First-principles data

r²SCAN+rVV10 gives AgBa$_6$Se$_2$I$_3$ (space group No. 12) an average QTAIM atomic volume of Ag of 51.5 Å³, an average QTAIM atomic volume of Ba of 31.0 Å³, an average QTAIM atomic volume of Se of 43.2 Å³ and an average QTAIM atomic volume of I of 53.1 Å³. r²SCAN predicts that Al$_4$Pt$_2$Hf$_3$ (space group No. 12) has an average QTAIM atomic volume of Hf of 15.0 Å³, an average QTAIM atomic volume of Pt of 30.5 Å³ and an average QTAIM atomic volume of Al of 12.3 Å³. r²SCAN predicts that Ga$_3$ZnBa$_6$ (space group No. 11) has an average QTAIM atomic volume of Ba of 33.7 Å³, an average QTAIM atomic volume of Zn of 42.2 Å³ and an average QTAIM atomic volume of Ga of 41.3 Å³. r²SCAN predicts that IrS$_2$ (space group No. 62) has an average QTAIM atomic volume of Ir of 15.5 Å³ and an average QTAIM atomic volume of S of 17.5 Å³. r²SCAN predicts that Al$_{12}$Ni$_7$Y$_2$ (space group No. 174) has an average QTAIM atomic volume of Y of 15.6 Å³, an average QTAIM atomic volume of Ni of 24.6 Å³ and an average QTAIM atomic volume of Al of 8.8 Å³. r²SCAN gives HgYTlF$_6$ (space group No. 149) an average QTAIM atomic volume of Tl of 32.4 Å³, an average QTAIM atomic volume of Y of 12.7 Å³, an average QTAIM atomic volume of Hg of 19.4 Å³ and an average QTAIM atomic volume of F of 18.0 Å³. r²SCAN+rVV10 predicts that BiSb$_4$S$_8$ (space group No. 216) has an average QTAIM atomic volume of Bi of 28.0 Å³, an average QTAIM atomic volume of Sb of 20.0 Å³ and an average QTAIM atomic volume of S of 31.7 Å³. r²SCAN predicts that InZn$_2$Ca$_3$ (space group No. 65) has an average QTAIM atomic volume of Ca of 15.5 Å³, an average QTAIM atomic volume of Zn of 34.1 Å³ and an average QTAIM atomic volume of In of 40.0 Å³. r²SCAN predicts that YbBO3 (space group R-3c) has an average QTAIM atomic volume of Yb of 12.3 Å³, an average QTAIM atomic volume of B of 1.6 Å³ and an average QTAIM atomic volume of O of 14.4 Å³. r²SCAN predicts that SnRhTi (space group No. 189) has an average QTAIM atomic volume of Ti of 11.0 Å³, an average QTAIM atomic volume of Rh of 20.4 Å³ and an average QTAIM atomic volume of Sn of 19.6 Å³. r²SCAN+rVV10 gives AgY$_2$Sb$_4$ (space group No. 115) an average QTAIM atomic volume of Y of 16.6 Å³, an average QTAIM atomic volume of Ag of 22.4 Å³ and an average QTAIM atomic volume of Sb of 32.1 Å³. r²SCAN gives Ir$_2$Ba$_4$O$_9$ (space group No. 164) an average QTAIM atomic volume of Ba of 23.7 Å³, an average QTAIM atomic volume of Ir of 11.2 Å³ and an average QTAIM atomic volume of O of 13.5 Å³. r²SCAN+U predicts that FeNi$_3$Y$_4$O$_{12}$ (space group No. 2) has an average QTAIM atomic volume of Y of 11.8 Å³, an average QTAIM atomic volume of Ni of 7.6 Å³, an average QTAIM atomic volume of Fe of 6.9 Å³ and an average QTAIM atomic volume of O of 11.6 Å³. r²SCAN gives VNb$_4$Si$_3$ (space group No. 140) an average QTAIM atomic volume of Nb of 14.8 Å³, an average QTAIM atomic volume of V of 11.2 Å³ and an average QTAIM atomic volume of Si of 17.4 Å³. r²SCAN+rVV10 predicts that Y4SbSe2 (space group Cmcm) has an average QTAIM atomic volume of Y of 19.4 Å³, an average QTAIM atomic volume of Sb of 44.3 Å³ and an average QTAIM atomic volume of Se of 31.6 Å³. r²SCAN gives Pd$_4$TiZr$_2$As$_4$ (space group No. 6) an average QTAIM atomic volume of Zr of 13.9 Å³, an average QTAIM atomic volume of Ti of 11.1 Å³, an average QTAIM atomic volume of Pd of 18.3 Å³ and an average QTAIM atomic volume of As of 21.0 Å³. r²SCAN+rVV10 predicts that Bi$_4$SnLa$_8$Te$_3$ (space group No. 166) has an average QTAIM atomic volume of La of 25.1 Å³, an average QTAIM atomic volume of Sn of 45.9 Å³, an average QTAIM atomic volume of Bi of 46.5 Å³ and an average QTAIM atomic volume of Te of 44.3 Å³. r²SCAN predicts that SrLa2Ag3 (space group P4/mmm) has an average QTAIM atomic volume of Sr of 21.8 Å³, an average QTAIM atomic volume of La of 24.9 Å³ and an average QTAIM atomic volume of Ag of 33.0 Å³. r²SCAN predicts that ZrMg$_{12}$Sc$_3$ (space group No. 123) has an average QTAIM atomic volume of Sc of 18.3 Å³, an average QTAIM atomic volume of Mg of 20.2 Å³ and an average QTAIM atomic volume of Zr of 64.5 Å³. r²SCAN predicts that HfNb3Mo2 (space group P4/mmm) has an average QTAIM atomic volume of Hf of 17.7 Å³, an average QTAIM atomic volume of Nb of 17.2 Å³ and an average QTAIM atomic volume of Mo of 18.6 Å³. r²SCAN predicts that Ag$_3$Sr$_6$N (space group No. 14) has an average QTAIM atomic volume of Sr of 24.5 Å³, an average QTAIM atomic volume of Ag of 52.9 Å³ and an average QTAIM atomic volume of N of 23.6 Å³. r²SCAN gives LaMgPd2Ge2 (space group P-3m1) an average QTAIM atomic volume of La of 22.9 Å³, an average QTAIM atomic volume of Mg of 5.6 Å³, an average QTAIM atomic volume of Pd of 22.6 Å³ and an average QTAIM atomic volume of Ge of 21.6 Å³. r²SCAN predicts that BaB$_2$Se$_4$ (space group No. 87) has an average QTAIM atomic volume of Ba of 29.5 Å³, an average QTAIM atomic volume of B of 6.8 Å³ and an average QTAIM atomic volume of Se of 31.4 Å³. r²SCAN+rVV10 predicts that K$_2$GeTe$_5$ (space group No. 140) has an average QTAIM atomic volume of K of 21.6 Å³, an average QTAIM atomic volume of Ge of 19.5 Å³ and an average QTAIM atomic volume of Te of 40.9 Å³. r²SCAN predicts that Ga$_6$Fe$_6$Gd (space group No. 71) has an average QTAIM atomic volume of Gd of 16.2 Å³, an average QTAIM atomic volume of Fe of 12.8 Å³ and an average QTAIM atomic volume of Ga of 15.5 Å³. r²SCAN+U gives SrCrP$_2$O$_8$ (space group No. 12) an average QTAIM atomic volume of Sr of 17.5 Å³, an average QTAIM atomic volume of Cr of 6.7 Å³, an average QTAIM atomic volume of P of 2.8 Å³ and an average QTAIM atomic volume of O of 14.8 Å³. r²SCAN gives ZnCa$_2$Si$_3$ (space group No. 69) an average QTAIM atomic volume of Ca of 14.3 Å³, an average QTAIM atomic volume of Zn of 20.4 Å³ and an average QTAIM atomic volume of Si of 25.0 Å³. r²SCAN predicts that Cr3Ir5 (space group Amm2) has an average QTAIM atomic volume of Cr of 9.3 Å³ and an average QTAIM atomic volume of Ir of 16.3 Å³. r²SCAN+rVV10 gives HfInS$_2$ (space group No. 156) an average QTAIM atomic volume of In of 31.1 Å³, an average QTAIM atomic volume of Hf of 12.1 Å³ and an average QTAIM atomic volume of S of 25.6 Å³. r²SCAN+rVV10 gives ordered InSe$_{0.75}$S$_{0.25}$ (space group No. 31) an average QTAIM atomic volume of In of 27.7 Å³, an average QTAIM atomic volume of Se of 36.8 Å³ and an average QTAIM atomic volume of S of 30.4 Å³. r²SCAN predicts that BiNbTi$_2$ (space group No. 123) has an average QTAIM atomic volume of Ti of 12.9 Å³, an average QTAIM atomic volume of Nb of 21.5 Å³ and an average QTAIM atomic volume of Bi of 27.3 Å³. r²SCAN gives glaserite-type MoTl$_2$O$_4$ an average QTAIM atomic volume of Tl of 29.6 Å³, an average QTAIM atomic volume of Mo of 11.1 Å³ and an average QTAIM atomic volume of O of 17.0 Å³.